Simulation summary

MACE-MPA-0 (machine-learned potential) gives CaCu4P2 (space group R-3m, #166) a unit cell volume (hexagonal axes, Z = 3) of 313.9 Å³.
MACE-MPA-0 (machine-learned potential) predicts that La3N2S (space group C2/m, #12) has a unit cell volume (12 atoms) of 249.7 Å³ and a volume per atom of 20.80 Å³.
HSE06 hybrid DFT predicts that HfNi2B2 (space group Fmmm, #69) has a unit cell volume of 201.7 Å³, a number of formula units Z of 4 and a volume per atom of 10.08 Å³.
PBE+D4 predicts that MgCdZn3Te5 (space group R3m) has a unit cell volume (hexagonal axes) of 917.9 Å³ and a number of formula units Z of 3.
r2SCAN meta-GGA predicts that CaGaSiH (space group P-3m1, #164) has a volume of the unit cell (8 atoms) of 137.0 Å³.
DFT (PBEsol) predicts that Ta8V (space group I4/mmm) has a unit cell volume (18 atoms) of 309.2 Å³.
optB88-vdW gives CsNaMgSe2 (space group I-4m2) a conventional cell volume of 302.4 Å³ and a number of formula units Z of 2.
DFT (PBE) predicts that Cs2NiBr6 (space group Fm-3m) has a cell volume of 1301 Å³ and a number of atoms in the cell of 36.
r2SCAN meta-GGA predicts that Y3MnN (space group Pm-3m) has a volume of the conventional unit cell (Z = 1) of 112.4 Å³ and a volume per atom of 22.48 Å³.
SevenNet-l3i5 (machine-learned potential) gives Cs2KRbAu2P2 (space group Pm, #6) a cell volume of 273.1 Å³ and a number of formula units Z of 1.
r2SCAN meta-GGA predicts that TiTaC (space group P21/m) has a unit-cell volume of 80.82 Å³ and a number of atoms in the cell of 6.
MACE-MPA-0 (machine-learned potential) gives ZrAuIn (space group F-43m, #216) a conventional cell volume (12 atoms) of 278.6 Å³.
r2SCAN meta-GGA gives Sc3MoN5 (space group R-3m, #166) a unit cell volume (hexagonal axes, Z = 12) of 1393 Å³.
PET-MAD-S 1.6 (machine-learned potential) gives Pd2Cl5F3 (space group Cm) a unit cell volume of 385.3 Å³ and a number of atoms in the cell of 20.
DFT (PBEsol) predicts that NbPtSi (space group P4/nmm, #129) has a volume of the conventional unit cell (Z = 2) of 91.80 Å³.
DFT (PBEsol) predicts that Sc6SiTe5 (space group C2/m, #12) has a cell volume V of 571.7 Å³ and a number of formula units Z of 2.